[r2SCAN] Ti5VRu6 [Immm]: number of electrons in occupied 3d states per Ti atom = 2.8, band center ε_3d − E_F of occupied Ti states = -2.95 eV, number of electrons in occupied 3d states per V atom = 3.7, band center ε_3d − E_F of occupied V states = -2.82 eV, number of electrons in occupied 4d states per Ru atom = 7.4, band center ε_4d − E_F of occupied Ru states = -3.30 eV
[PBEsol] CsRbCa2Sb2 [P4mm, No. 99]: cell volume per atom = 41 Å³/atom
[r2SCAN] Sc2Mn17C3 [P1, No. 1]: net magnetization = 0.1 μB per atom
[r²SCAN+U] V2Si2O7 [Fd-3m, No. 227], evaluated at temperature T = 300 K: size of cubic forces relative to harmonic forces in per cent for classical thermal motion = 10, percentage share of four-phonon interactions in the scattering of heat-conducting phonons = 11, tunnelling contribution as a percentage of thermal conductivity = 29
[SevenNet-l3i5 (machine-learned potential)] In5GaP3Sb3 [Pmm2, No. 25]: formation enthalpy = -0.2 eV per atom
[r²SCAN + SOC] HfRuIrAl [F-43m, No. 216] (remark: The undoped crystal's own electrons and holes change the coefficient by 10 μV/K or more up to 10¹⁹ per cm³ at 300 K, up to 10¹⁹ at 600 K and up to 10²⁰ at 900 K, and the second set's often at heavier doping and lower temperature too. Those values, of which some even have their sign reversed, hang on the gap, and on giving electrons and holes the same relaxation time. HSE06 gives these bands a gap of 0.49 eV): intrinsic S at T = 300 K (DOS scattering model) = 136 μV/K, intrinsic S at T = 600 K (DOS scattering model) = 88 μV/K, intrinsic S at T = 900 K (DOS scattering model) = 78 μV/K
[HSE06] 6H-perovskite Ba3CaRu2O9: theoretical VBM–CBM gap = 2.7 eV
[r²SCAN+rVV10] Hf0.37Al0.28Y0.26La0.09O1.685 glass (remark: a learned potential made the glass): mass density = 6.510 g cm⁻³, modulus of elasticity in tension = 124.974 GPa, ⟨CN_cation⟩ = 5.836, average bond distance = 2.136 Å, formation energy per atom = -3.647 eV per atom
[r2SCAN] CsIn3 [I-4m2]: number of electrons in occupied 5p states per Cs atom = 5.9, centroid of the occupied Cs 5p PDOS (E_VBM = 0) = -10.35 eV, number of electrons in occupied 5s states per In atom = 1.1, centroid of the occupied In 5s PDOS (E_VBM = 0) = -5.49 eV, number of electrons in occupied 5p states per In atom = 2.1, centroid of the occupied In 5p PDOS (E_VBM = 0) = -2.62 eV
[r2SCAN] Zr3Nb3C4 [C2, No. 5]: λ = 0.760, electronic mean free path ℓ at 300 K = 1.958 nm
[PBEsol+SOC] TmAuSn(110) slab [F-43m, No. 216], d_slab = 4.7 Å: net magnetization = 0.4 μB per atom
[r²SCAN+rVV10] CsBiZnTe3 [Cmcm, No. 63]: energy above the convex hull = 1 meV/atom, cohesive energy = 2.77 eV per atom, ρ = 6.02 g cm⁻³, DFT+SOC formation energy = -0.637 eV per atom
[r2SCAN] Sr2MoO5 [P1, No. 1]: dE_g/dP = -42.0 meV/GPa, theoretical volume deformation potential of the band gap a_V = 2.38 eV, theoretical direct band gap deformation potential ∂E_g,dir/∂ln V = 1.81 eV, bulk modulus under hydrostatic loading = 56.7 GPa
[r2SCAN] YIr2GeSi [P4/nmm]: B_0 = 186 GPa
[G0W0+BSE] HfZr2TiO8 [C222, No. 21], -3% equibiaxial strain in (010): exciton binding energy (lowest direct state) = 0.727 eV, spectral position of the lowest-energy bright exciton = 4.716 eV, index of refraction n at a wavelength of 589 nm accounting for electron-hole attraction = 2.154
[r2SCAN] SrBiO(AsO4) [P-1]: magnitude of e²qQ/h at the Bi site = 801 MHz, highest nuclear quadrupole resonance frequency of bismuth = 132 MHz, electric field gradient V_zz at As = 4.35 ×10²¹ V/m², As-site field-gradient asymmetry parameter = 0.80, magnitude of e²qQ/h at the As site = 32.7 MHz, highest nuclear quadrupole resonance frequency of arsenic = 18.0 MHz
[r²SCAN+rVV10] CoCrTe4 [P2/m, No. 10]: elastic modulus c11 = 46.6 GPa, elastic modulus c12 = 30.8 GPa, elastic modulus c13 = 33.5 GPa, elastic modulus c22 = 105 GPa, elastic modulus c23 = 32.9 GPa, elastic modulus c33 = 87.2 GPa
[r2SCAN] Sr2CaRhO6 [P21/c, No. 14]: B_0 = 122 GPa
[r2SCAN] CuHg2AlS4 [I-4, No. 82]: conduction-band Fröhlich electron–phonon coupling constant = 0.505, polaron binding energy for electrons = 11 meV, electron-polaron mass m_pol = 0.12 m0, α_h = 1.35, E_bind of the hole polaron = 29 meV, effective longitudinal optical phonon frequency = 21 meV
[r2SCAN] YRu4Si2 [P42/mnm]: B_0 = 217 GPa
[r2SCAN] Ti6Co5Pd [Immm, No. 71]: ħω_p = 3.62 eV, root-mean-square Fermi velocity = 3.01 ×10⁵ m/s, λ × ρ_0 = 12.1 ×10⁻¹⁶ Ω m², smallest intraband plasma frequency = 3.43 eV, highest plasma frequency ω_p in any direction = 3.86 eV, ρ × λ (best axis) = 10.3 ×10⁻¹⁶ Ω m²
[r2SCAN] BiIn2SbO8 [Cmmm, No. 65], evaluated at temperature T = 300 K: phononic part of the thermal conductivity = 19 W/(m K), lattice thermal conductivity without isotope scattering = 19 W/(m K), κ_lat (grain size 100 nm) = 11 W/(m K), phononic thermal diffusivity = 7.6 mm²/s, C_V/V = 2.49 MJ/(m³ K), mode-heat-capacity-weighted average anharmonic linewidth as a percentage of frequency = 1.1
[r2SCAN] Rb2NaCeF8 [I-4m2, No. 119]: energy above the convex hull = 98 meV/atom, cohesive energy = 4.26 eV per atom, ρ = 3.79 g cm⁻³
[r2SCAN] La3Pt2Zn4 [C2/m, No. 12], Ni substitutional on Pt, 1 in every 6 substituted: lattice parameter a = 11.20 Å, length of lattice vector b = 4.410 Å, c = 8.610 Å, ⟨d_NN⟩ (dopant site, 3-fold coordination) = 2.491 Å, change in average atomic volume = -0.639 %
[r²SCAN and r²SCAN+rVV10] Ag2ScGaSe4 [I-4] (remark: signs depend on the cell's orientation): ionic contribution to the electro-optic coefficient r41 = -2.15 pm/V, ionic contribution to the electro-optic coefficient r63 = -1.96 pm/V, ionic contribution to the electro-optic coefficient r13 = 0.58 pm/V, ionic contribution to the electro-optic coefficient r51 = 0.54 pm/V
[r²SCAN+rVV10] BaSbF [P21/m, No. 11]: elastic modulus c44 = 15.0 GPa, elastic modulus c55 = 22.5 GPa, elastic modulus c66 = 26.1 GPa, elastic modulus c15 = 4.4 GPa, elastic modulus c25 = 2.0 GPa, elastic modulus c35 = -4.3 GPa
[r2SCAN] Sr2Pd4PtSb3 [P-4m2, No. 115]: bare intraband plasma frequency ħω_p = 4.37 eV, minimum unscreened plasma energy over polarizations = 2.87 eV, energy of the lowest plasmon mode = 12.67 eV, plasmonic quality factor −ε_1/ε_2 at 633 nm = 0.45, solar-weighted absorptance of an optically thick sample = 41 %, luminous transmittance of a 10 nm thick film = 40 %
[r2SCAN] SrAg3Au8 [R3m, No. 160]: L* = 80, a* coordinate in CIELAB color space = 7, colour coordinate b* = 5, chroma C* = 9
[r2SCAN] Ba2Sr2Pt3 [C2/m]: R(450 nm) = 39 %, R(550 nm) = 33 %, R(633 nm) = 33 %, R(650 nm) = 34 %
[PBEsol] V2Ag [Fmmm, No. 69]: theoretical VBM–CBM gap = 0.0 eV
[r²SCAN+D4] TeS4O14 [P21/c]: ρ = 3.14 g cm⁻³, energy relative to competing phases = -13 meV/atom
[r²SCAN+rVV10] CsKGa2I8 [R-3, No. 148]: theoretical minimum vertical band gap in the presence of SOC = 2.90 eV